DFT results

DFT-r2SCAN predicts that LaPd2Sn2 intermetallic (C2/m, monoclinic) has an ε_2^inter(0.5 eV) of 40, an ε_2^inter(0.75 eV) of 29, an ε_2^inter(1 eV) of 23, an ε_2^inter(1.25 eV) of 19, an ε_2^inter(1.5 eV) of 14 and an ε_2^inter(2 eV) of 11.
TASK gives CoFCl (P2_1/m, monoclinic) (spins parallel) a net magnetic moment μ of 1.00 μ_B/atom.
DFT-r2SCAN gives Sr3HfGe2O9 (P-3m1, trigonal) a 5d orbital population per Hf atom (occupied states) of 1.9, a centre of gravity of the occupied Hf 5d states with respect to the top of the valence band of -3.45 eV, a 4s orbital population per Ge atom (occupied states) of 0.6, a centre of gravity of the occupied Ge 4s states with respect to the top of the valence band of -7.87 eV, a 4p orbital population per Ge atom (occupied states) of 1.0 and a centre of gravity of the occupied Ge 4p states with respect to the top of the valence band of -4.79 eV.
WC gives Ti2ZnNi3Al2 intermetallic (P-4m2, tetragonal) a volume per atom of 12.8 A^3/atom.